First-principles data

TaVSn2 intermetallic in I4mm, #107 | DFT-r2SCAN | atomic volume: 20.8 Å³/atom
TiNb3Ga4 intermetallic in Pmm2, #25, +3% biaxial strain in the (001) plane | DFT-r2SCAN | atomic volume: 17.1 Å³/atom